Calculated properties

Crystal	Space group	System	Method	Result
CrLa6O12	#148	-	r²SCAN	electrons per atom (filled shells, O 2p) 4.7; band centre from the valence band top (filled shells, O 2p) -1.46 eV
MoSmO4Br	#2	-	r²SCAN	elastic constant (C45) -0.2 GPa; elastic constant (C46) 2.5 GPa; elastic constant (C56) 1.4 GPa
RuY2LaSr	#123	-	r²SCAN	resistivity times mean free path along worst axis 36.2 ×10⁻¹⁶ Ω m²
HgCu2SiTe3S	#8	-	r2SCAN+rVV10 and r2SCAN	largest shear thickness coupling k2 3.6 %; largest clamped film e31f 0.58 C/m²; largest harvesting figure 2.4 GPa
Zn2HfMg	#225	using the MgTiZn2 cell parameters	GGA-PBEsol	resistivity at 300 K 10.1 μΩ cm
Ni3OF5	#38	-	r2SCAN+U	bulk modulus 123 GPa
Zr2S2SeTe	#11	-	DFT-LDA	density of states within about 0.4 eV of the Fermi level 0.216 states/eV per atom
ordered Sc0.25Al0.75N	#8	-	r²SCAN	mean linear thermal expansion at 300 K 3.3 ppm/K; mean linear thermal expansion from 300 to 1000 K 5.1 ppm/K; fully quasi harmonic thermal expansion at 300 K 3.3 ppm/K; mean Gruneisen parameter at 300 K 0.77; thermal pressure at 300 K 1.8 MPa/K; zero point swelling 0.77 % of volume